{"compound": "Pt", "space_group": "Fm-3m", "method": "DFT-r2SCAN", "bulk elastic modulus [GPa]": 273, "measured": "bulk modulus = 278.3 GPa (fcc)"}